monoclinic SnZn₂Mg₂GeO₈ in #12
functional: SevenNet-l3i5 (machine-learned potential)
cell volume: 317.8 Å³
number of formula units Z: 2

orthorhombic AlMo in #63
functional: r2SCAN-L
cell volume (Z = 4): 121.1 Å³

orthorhombic Au₆LuY in #25
functional: PET-OMat-S (machine-learned potential)
cell volume: 158.0 Å³
number of formula units Z: 1

cotunnite-type CaH2 in Pnma
functional: r²SCAN
cell volume: 141.5 Å³
number of atoms in the cell: 12
volume per atom: 11.79 Å³

zinc-blende SnC in F-43m
functional: GGA-PBE
cell volume (Z = 4): 131.7 Å³
volume per atom: 16.46 Å³

BaLa7Mn8O24 in Pm-3m
functional: r2SCAN+U
cell volume: 477.2 Å³
number of formula units Z: 1

marcasite FeTe₂ in #58
functional: GGA-PBE
cell volume (6 atoms): 127.5 Å³
volume per atom: 21.25 Å³

Ir2Cu3Al3 in P-6m2
functional: LDA
cell volume: 112.5 Å³
number of atoms in the cell: 8

ZrSn2S6 in P-3m1
functional: rev-vdW-DF2
cell volume (9 atoms): 205.7 Å³

KRb3Pd2H4 in Amm2
functional: r²SCAN
cell volume: 459.3 Å³
number of atoms in the cell: 20
volume per atom: 22.96 Å³

Ta2VN5 in Pm
functional: r²SCAN
cell volume (80 atoms): 861.6 Å³
volume per atom: 10.77 Å³

tetragonal InKTe₂ in #140
functional: vdW-DF3-opt1
cell volume (16 atoms): 527.3 Å³

tetragonal IrNi₂Co in #123
functional: PET-OMat-S (machine-learned potential)
cell volume: 47.48 Å³
number of atoms in the cell: 4

tetragonal MgPb₄S₅ in #79
functional: HSE06
cell volume (Z = 2): 502.1 Å³

monoclinic Bi₂TlRbO₄ in #5
functional: GGA-PBE
cell volume (Z = 2): 370.9 Å³
volume per atom: 23.18 Å³

tetragonal PdNi₅ in #123
functional: r2SCAN+rVV10
cell volume (Z = 1): 67.30 Å³
volume per atom: 11.22 Å³